DFT results

Formula, Symmetry, Theory, Remark, Result
AuCu4Sn3, Pmm2, PET-OMAD-S (machine-learned potential), -, unit cell volume (8 atoms) 141.4 Å³; volume per atom 17.68 Å³
triclinic In4AlP3As2, P1, PBE+D3(BJ), -, cell volume 256.6 Å³; number of atoms in the cell 10
CuGeAsS, Cc, HSE06, -, unit cell volume (16 atoms) 325.0 Å³
orthorhombic ZrIrAs, Pnma, r2SCAN, -, unit cell volume 199.4 Å³; number of atoms in the cell 12
PtAu3, P-6m2, r2SCAN, -, unit cell volume 67.71 Å³; number of atoms in the cell 4; volume per atom 16.93 Å³
rhombohedral Hf5C4N, R-3m, r2SCAN, -, conventional cell volume (hexagonal axes) 370.3 Å³; number of formula units Z 3
cubic MgRh2Si, Fm-3m, PBEsol, -, unit cell volume 209.4 Å³; number of atoms in the cell 16; volume per atom 13.09 Å³
CaWF6, Fm-3m, PET-OMat-S (machine-learned potential), -, volume of the unit cell 629.5 Å³; number of formula units Z 4
cubic Mg2Sc6O, Fm-3m, PBEsol, -, cell volume V (Z = 4) 729.8 Å³; volume per atom 20.27 Å³
orthorhombic RhIrP, Pnma, r2SCAN, -, unit cell volume (Z = 4) 162.8 Å³
orthorhombic Au2CdGeS4, Amm2, MACE-MPA-0 (machine-learned potential), doubtful: it relaxed to a cell whose proportions differ from the given one's by over 8%, cell volume V (Z = 2) 376.2 Å³
monoclinic AgMgAlTe3, Cm, r2SCAN+rVV10, -, cell volume V 376.1 Å³; number of atoms in the cell 12